Calculated properties

formula & space group & case & experimental value & method & remark & computed electronic band gap [eV] \\
\hline
KInS2 & Pccn & on the lattice of AgInS2 & - & RS-DDH & doubtful: a control may not isolate what it is meant to, or may not be quite as described & 2.9 \\
FeAsF$_6$ & #148 & - & - & r2SCANh & not the ground state & 2.2 \\
AuLaSe$_2$ & #58 & biaxially strained by -3% in the (010) plane & - & r2SCAN+SOC & - & 1.5 \\
Ca3CrN4 & Pnma & - & - & DFT-HSE06 & - & 2.5 \\
SnSi$_3$ & #160 & biaxially strained by +0.8% in the (0001) plane & - & rSCAN & - & 0.4 \\
TiBi$_{12}$O$_{20}$ & #197 & - & band gap = 3.1 eV (sillenite, single crystal) & HSE06+D3 & - & 3.5 \\
CuSb$_2$ & #58 & - & - & r2SCAN+rVV10 & - & 0.0 \\
BiSrKTeO$_6$ & #2 & - & - & DD-r2SCANH with spin-orbit coupling & - & 2.9 \\
GaIn$_2$YN$_4$ & #156 & - & - & DFT-HSE06 & - & 1.6 \\
elpasolite InNaK$_2$F$_6$ & - & - & - & DFT-HSE06 & - & 7.7 \\
SrC$_2$ & #12 & - & - & DFT-r2SCAN & - & 2.8 \\
ZrS2 & C2/m & - & ZrS2 (P-3m1): band gap = 1.82 eV & HSE12 & - & 2.1 \\
Ga$_2$Sr$_3$N$_4$ & #52 & - & - & DFT-HSE06 & - & 2.8 \\
Pa$_2$MgBa$_3$O$_9$ & #164 & - & - & DFT-HSE06 & - & 5.0 \\
CdNa$_2$Ge$_2$Se$_6$ & #9 & - & - & DFT-HSE06 & - & 2.5 \\
AlSbO$_4$ & #113 & - & - & DFT-HSE06 & - & 3.6 \\